DFT results

| formula | symmetry | theory | result | experiment |
|---|---|---|---|---|
| CaCuTeO5 | C2/c | r²SCAN shifted to the HSE06 gap | refractive index for 589 nm light polarised at an angle of 7° to the a-axis 1.93; n (λ = 589 nm, E nearly ⊥ ab) 1.96; refractive index for 589 nm light polarised parallel to the b-axis 2.07 | - |
| ThCu2P2 | P-3m1 | r²SCAN shifted to the HSE06 gap | n_⊥c (λ = 589 nm) 4.52; refractive index n in the crystallographic c direction at λ = 589 nm 4.05 | - |
| K2CaSi2O5(CO3) | P6322 | r²SCAN shifted to the HSE06 gap | n_⊥c (λ = 589 nm) 1.58; refractive index n in the crystallographic c direction at λ = 589 nm 1.54 | - |
| C20H13N3OS | P-1 | r²SCAN+rVV10 shifted to the HSE06 gap | refractive index for 589 nm light polarised at an angle of 42° to the a-axis 1.63; refractive index n for 589 nm light polarised at 46° to the c axis 2.18; refractive index at 589 nm for light polarized at 27° to b 3.82 | - |
| MoSb4O12 | I4/mmm | r²SCAN+U shifted to the HSE06 gap | n_⊥c (λ = 589 nm) 2.17; refractive index n in the crystallographic c direction at λ = 589 nm 2.24 | - |
| NaLa2PaO6 | R3 | r²SCAN shifted to the HSE06 gap | n_⊥c (λ = 589 nm) 1.95; refractive index n in the crystallographic c direction at λ = 589 nm 1.92 | - |
| Ca8As5H | I-4 | r²SCAN+rVV10 shifted to the HSE06 gap | n_⊥c (λ = 589 nm) 3.28; refractive index n in the crystallographic c direction at λ = 589 nm 3.37 | - |
| C9H17CoN6 | P-1 | r²SCAN+rVV10 shifted to the HSE06 gap | refractive index n for 589 nm light polarised at 37° to the c axis 1.61; refractive index at 589 nm for light polarized at 20° to b 1.66; refractive index for 589 nm light polarised at an angle of 35° to the a-axis 1.71 | - |
| KNa2SbBr6 | R3 | r²SCAN+rVV10 shifted to the HSE06 gap | n_⊥c (λ = 589 nm) 2.05; refractive index n in the crystallographic c direction at λ = 589 nm 2.04 | - |
| Ag3ZnF7 | Cm | r²SCAN shifted to the HSE06 gap | refractive index for 589 nm light polarised at an angle of 47° to the a-axis 0.00; refractive index n for 589 nm light polarised at 23° to the c axis 2.12; refractive index for 589 nm light polarised parallel to the b-axis 2.41 | - |
| CsRbGeF6 | P312 | r²SCAN shifted to the HSE06 gap | n_⊥c (λ = 589 nm) 1.38; refractive index n in the crystallographic c direction at λ = 589 nm 1.37 | - |
| UHTe2 | R3m | r²SCAN+rVV10 shifted to the HSE06 gap | n_⊥c (λ = 589 nm) 3.69; refractive index n in the crystallographic c direction at λ = 589 nm 3.86 | - |
| Na2MnSe3 | C2/m | r²SCAN shifted to the HSE06 gap | refractive index for 589 nm light polarised parallel to the b-axis 2.44; refractive index along the a axis at 589 nm 2.55; refractive index at 589 nm normal to the ab plane 2.78 | - |
| CrO3 | Pmc21 | r²SCAN+rVV10 shifted to the HSE06 gap | refractive index along the a axis at 589 nm 2.33; refractive index for 589 nm light polarised parallel to the b-axis 2.52; refractive index n in the crystallographic c direction at λ = 589 nm 2.23 | CrO3 (Ama2): refractive index = 1.634 (film, at 193 nm), refractive index = 1.722 (film, at 248 nm) |
| (AsCl4)(AsF6) | P4/n | r²SCAN+rVV10 shifted to the HSE06 gap | n_⊥c (λ = 589 nm) 1.66; refractive index n in the crystallographic c direction at λ = 589 nm 1.67 | - |
| Cs2SiOSe2 | C2/m | r²SCAN+rVV10 shifted to the HSE06 gap | refractive index for 589 nm light polarised parallel to the b-axis 1.82; refractive index n for 589 nm light polarised at 58° to the c axis 1.90; refractive index for 589 nm light polarised at an angle of 17° to the a-axis 2.06 | - |
| BaAs2 | P21/c | r²SCAN+rVV10 shifted to the HSE06 gap | principal refractive index at 589 nm (axis close to the bc-plane normal) 3.32; refractive index for 589 nm light polarised parallel to the b-axis 3.94; refractive index n for 589 nm light polarised at 6° to the c axis 4.03 | - |
| LiAcRuH6 | P-6m2 | r²SCAN shifted to the HSE06 gap | n_⊥c (λ = 589 nm) 2.68; refractive index n in the crystallographic c direction at λ = 589 nm 2.56 | - |
| MgSnSe2 | R-3m | r²SCAN shifted to the HSE06 gap | n_⊥c (λ = 589 nm) 4.11; refractive index n in the crystallographic c direction at λ = 589 nm 4.25 | - |
| IrInH6 | C2 | r²SCAN+rVV10 shifted to the HSE06 gap | refractive index at 589 nm normal to the ab plane 2.05; refractive index for 589 nm light polarised parallel to the b-axis 2.37; refractive index along the a axis at 589 nm 2.39 | - |
| C14H14N2O4 | P-1 | r²SCAN+rVV10 shifted to the HSE06 gap | refractive index for 589 nm light polarised at an angle of 53° to the a-axis 1.50; refractive index at 589 nm for light polarized at 37° to b 1.90; refractive index n for 589 nm light polarised at 41° to the c axis 1.97 | - |
| KErS2 | R-3m | r²SCAN+rVV10 shifted to the HSE06 gap | n_⊥c (λ = 589 nm) 2.28; refractive index n in the crystallographic c direction at λ = 589 nm 2.16 | - |
| PbBi2S4 | Pnma | r²SCAN+rVV10 shifted to the HSE06 gap | refractive index along the a axis at 589 nm 4.50; refractive index for 589 nm light polarised parallel to the b-axis 4.61; refractive index n in the crystallographic c direction at λ = 589 nm 4.54 | - |
| Rb2La2US6 | C2/m | r²SCAN+rVV10 shifted to the HSE06 gap | refractive index at 589 nm normal to the ab plane 1.97; refractive index for 589 nm light polarised at an angle of 9° to the a-axis 2.15; principal refractive index at 589 nm approximately along b* 2.15 | - |
| Na3Ho2ScTe6 | C2/m | r²SCAN+rVV10 shifted to the HSE06 gap | refractive index at 589 nm normal to the ab plane 2.77; refractive index for 589 nm light polarised parallel to the b-axis 3.18; refractive index along the a axis at 589 nm 3.18 | - |
| CsYS4 | P4/nbm | r²SCAN+rVV10 shifted to the HSE06 gap | n_⊥c (λ = 589 nm) 2.53; refractive index n in the crystallographic c direction at λ = 589 nm 2.21 | - |
| PbMg(SO4)2 | C2/m | r²SCAN shifted to the HSE06 gap | refractive index for 589 nm light polarised at an angle of 6° to the a-axis 1.71; refractive index for 589 nm light polarised parallel to the b-axis 1.71; n (λ = 589 nm, E nearly ⊥ ab) 1.74 | - |
| NaIr(SO4)2 | C2/m | r²SCAN shifted to the HSE06 gap | refractive index for 589 nm light polarised at an angle of 32° to the a-axis 1.76; refractive index for 589 nm light polarised parallel to the b-axis 1.79; refractive index n for 589 nm light polarised at 30° to the c axis 1.79 | - |
| K5IrO6 | C2/m | r²SCAN shifted to the HSE06 gap | refractive index n for 589 nm light polarised at 40° to the c axis 1.57; refractive index at 589 nm for light polarized at 38° to b 2.13; refractive index for 589 nm light polarised at an angle of 45° to the a-axis 2.44 | - |
| K2NaNpBr8 | P2/m | r²SCAN+rVV10 shifted to the HSE06 gap | refractive index for 589 nm light polarised at an angle of 32° to the a-axis 1.84; refractive index for 589 nm light polarised parallel to the b-axis 1.89; refractive index n for 589 nm light polarised at 31° to the c axis 2.03 | - |
| Sr2Ga2F10·H2O | Cmce | r²SCAN shifted to the HSE06 gap | refractive index along the a axis at 589 nm 1.48; refractive index for 589 nm light polarised parallel to the b-axis 1.47; refractive index n in the crystallographic c direction at λ = 589 nm 1.46 | - |
| C13H14BN3O | P1 | r²SCAN+rVV10 shifted to the HSE06 gap | refractive index n for 589 nm light polarised at 19° to the c axis 1.56; refractive index for 589 nm light polarised at an angle of 34° to the a-axis 1.72; refractive index at 589 nm for light polarized at 29° to b 1.77 | - |